r2SCAN predicts that Ca4Al6O12Te in I-43m has a density ρ of 2.77 g/cm³, a ΔE vs. competing phases of -5 meV per atom and a crystal binding energy relative to isolated atoms of 6.09 eV per atom. PBEsol predicts that LiCu12Al16 in I-43m has a net magnetization of 0.00 Bohr magnetons per atom. r²SCAN+rVV10 predicts that NaH2SI in Pmma has a valence-band density-of-states effective mass of 3.7 m0, an effective density of states at the valence band edge at 300 K of 1.8e+20 per cm³ and an E(VB) − E(VB−1) of 0.00 eV. r2SCAN predicts that the In5N2PAs2(11-20) surface in R3m (slab thickness = 7.9 Å) has a nearest-neighbor distance averaged over all atoms of 2.348 angstrom, a slab thickness d between the centres of the outermost atoms of 7.298 angstrom and a shortest interatomic distance d_min of 2.079 angstrom.